Computed values

NbNi2Sn (Fm-3m)
functional: LDA (VWN)
electronic DOS in a window of about ±0.2 eV centered on the Fermi energy: 0.600 states/eV per atom
avg. Fermi velocity vF: 3.894 10⁵ m/s

Ba4Pt (Pm-3m, #221), +0.75% biaxial strain in the (001) plane
functional: r²SCAN-L
electronic DOS in a window of about ±0.2 eV centered on the Fermi energy: 0.794 states/eV per atom

CoIr5Si3 (I-4m2, #119)
functional: DFT (PBEsol)
electronic DOS in a window of about ±0.2 eV centered on the Fermi energy: 0.968 states/eV per atom
shear modulus (VRH average): 69.04 GPa
Hill-averaged Young's modulus: 190.1 GPa
single-crystal elastic constant C11: 347.3 GPa
single-crystal elastic constant C12: 257.8 GPa
single-crystal elastic constant C13: 169.7 GPa

AuCd2 (Immm, #71)
functional: PBEsol+D3+SOC
electronic DOS in a window of about ±0.2 eV centered on the Fermi energy: 0.290 states/eV per atom
avg. Fermi velocity vF: 12.24 10⁵ m/s

NbMoTe4 (Amm2)
functional: r²SCAN+rVV10
electronic DOS in a window of about ±0.2 eV centered on the Fermi energy: 0.542 states/eV per atom

Pb3Si2C3 (Fmm2, #42)
functional: TM
electronic DOS in a window of about ±0.2 eV centered on the Fermi energy: 0.479 states/eV per atom

ZrCu2Ge2 (I4/mmm, #139)
functional: DFT (r2SCAN)
electronic DOS in a window of about ±0.2 eV centered on the Fermi energy: 0.320 states/eV per atom

VRuIrSi3 (Pmm2, #25)
functional: DFT (PBEsol)
electronic DOS in a window of about ±0.2 eV centered on the Fermi energy: 0.616 states/eV per atom

Ca2ScN3 (Immm, #71)
functional: MS1
remark: doubtful: a missing or small moment may come from starting with too little spin, or none
electronic DOS in a window of about ±0.2 eV centered on the Fermi energy: 0.980 states/eV per atom

Nb2Pt (I4/mcm, #140), +0.8% biaxial strain in the (001) plane
functional: MS-PBEl
electronic DOS in a window of about ±0.2 eV centered on the Fermi energy: 0.840 states/eV per atom
E(ε) − E(0): 2.905 meV/atom
avg. in-plane stress (+ = tension): 3.600 GPa

TaNb2 (Cmmm, #65)
functional: SCAN
electronic DOS in a window of about ±0.2 eV centered on the Fermi energy: 1.430 states/eV per atom

Cr3N (P6322), -4.5% biaxial strain in the (0001) plane
functional: hybrid DFT (HSE06)
electronic DOS in a window of about ±0.2 eV centered on the Fermi energy: 0.543 states/eV per atom
E(ε) − E(0): 70.29 meV/atom
avg. in-plane stress (+ = tension): -27.07 GPa